Computed values

[r²SCAN+U] monoclinic Ag2 Cr1 O6 P1 in No. 12: principal component of the electric field gradient at the silver site = -10.9 ×10²¹ V/m², Ag quadrupolar asymmetry parameter ηQ = 0.50, principal component of the electric field gradient at the chromium site = -4.07 ×10²¹ V/m², Cr quadrupolar asymmetry parameter ηQ = 0.76, modulus of the chromium nuclear quadrupole coupling e²Qq/h = 14.8 MHz, highest NQR transition frequency for Cr = 8.07 MHz
[r²SCAN+rVV10] tetragonal In1 P1 S4 in No. 112: principal component of the electric field gradient at the indium site = -10.1 ×10²¹ V/m², In quadrupolar asymmetry parameter ηQ = 0.12, modulus of the indium nuclear quadrupole coupling e²Qq/h = 188 MHz, highest NQR transition frequency for In = 31.3 MHz, principal component of the electric field gradient at the phosphorus site = -0.31 ×10²¹ V/m², P quadrupolar asymmetry parameter ηQ = 0.54